Calculated properties

Task: estimate the DFT (r2SCAN) result for Sc5MnIr6 in Immm (remark: metallic, and in good metals electrons carry most of the heat).
Answer: B/G 2.22, v_l 4.88 km/s, sound velocity v_T (shear mode) 2.59 km/s, mean sound speed 2.89 km/s, Debye temp. 341 K and minimum lattice thermal conductivity 0.88 W/m-K

Task: estimate the r²SCAN+rVV10 result for Y4CuTeSe2 in P2/m.
Answer: calculated E_g (with SOC) 0.00 eV

Task: estimate the r²SCAN+U result for Na4FeAl3O8 in P1.
Answer: m_e* (DOS) 16 m_0, electron effective density of states (Nc) at 300 K 1.5e+21 cm^-3, separation between the lowest conduction band and the next one of the same spin 0.01 eV, spin splitting between the conduction band edges 0.33 eV, hole effective mass m_p* 17 m_0 and valence band DOS mass 13 m_0

Q: What does DFT (r2SCAN) give for Dy2Ni3B6 in Cmmm?
A: The reflectance at 450 nm is 47 %, the reflectance at 550 nm is 51 %, the reflectance at 633 nm is 58 % and the reflectance at 650 nm is 59 %.

Task: estimate the MACE-MPA-0 (machine-learned potential) result for La6BiSbSe6 in Cm (remark: without LO-TO splitting).
Answer: highest Γ-point phonon frequency 172 cm^-1

Task: estimate the HSE06+D3(BJ) result for TaWS2Se2 in R3m.
Answer: E_f -0.9 eV per atom

Task: estimate the r²SCAN+rVV10 result for CaBiInBr6 in P-31c.
Answer: basal-plane hole effective mass 1.1 m_0 and c-axis hole mass m_h,c 1.2 m_0

Q: What does PBEsol+DMFT give for NiAl3 in P63/mmc (on the lattice of IrAl3)?
A: The largest persistent d-electron local moment in the paramagnet is 0.043 Bohr magnetons, the largest equal-time local magnetic moment of any d shell is 0.980 Bohr magnetons and the ratio of the quasiparticle effective mass to the band mass is 1.077.

Q: What does DFT (r2SCAN) give for CaCN2 in P21/c?
A: The C–N nearest-neighbor distance is 1.23 Å and the Ca–N nearest-neighbor distance is 2.40 Å.

Q: What does r²SCAN+U give for Zn2FeSbO6 in R3 (at 600 K)?
A: The median heat-carrier MFP is 19 nm, the median phonon group velocity (heat-carrying modes) is 3.3 km/s and the median lifetime of the phonons responsible for heat conduction is 4.9 ps.

Q: What does DFT (r2SCAN) give for CaLaSn in P4/nmm?
A: The interband contribution to ε_2 at 0.5 eV is 15, the interband contribution to ε_2 at 0.75 eV is 9.8, the interband contribution to ε_2 at 1 eV is 10, the interband contribution to ε_2 at 1.25 eV is 12, the interband contribution to ε_2 at 1.5 eV is 14 and the interband contribution to ε_2 at 2 eV is 16.

Task: estimate the DFT (r2SCAN) result for the (10-11) surface of Y8CuAl3 in P63mc (ending in YAl2 over Y).
Answer: work function 3.5 eV